compound	symmetry	functional	remark	result
MgTiTaN3	C2/m, No. 12	r²SCAN	-	net magnetic moment 0.00 μB/formula unit
LaY2Al3O9	Pnma, No. 62	r²SCAN	-	total spin moment per formula unit 0.00 μB
Na2BeI4	Pnma, No. 62	r²SCAN+rVV10	-	magnetic moment 0.00 μB/formula unit
Hg2Mn3VO8	P-1, No. 2	PBE+U	another spin order may be lower	total magnetic moment per formula unit 14.0 μB
Li3AlN2	I-42d	r²SCAN+rVV10	-	magnetic moment per formula unit 0.00 μB
C15 Laves phase TaV2	-	r²SCAN	-	total magnetic moment per formula unit 0.00 μB
IrIn2	Fm-3m	r²SCAN	-	net moment 0.00 μB/formula unit
quaternary Heusler MnCoRhSn	F-43m, No. 216	r²SCAN	-	total spin moment per formula unit 5.17 μB
scandium monoarsenide (ScAs)	P63/mmc, No. 194	HSEsol	-	total magnetic moment per formula unit 0.00 μB
Na3CaY3Te7	R3m	r²SCAN+rVV10	-	total magnetic moment 0.00 μB per formula unit
V3MoN5	P63mc, No. 186	r²SCAN	-	total magnetic moment 0.00 μB/formula unit
NaLiPaSe3	P21/m, No. 11	r²SCAN+rVV10	-	net moment per formula unit 0.00 μB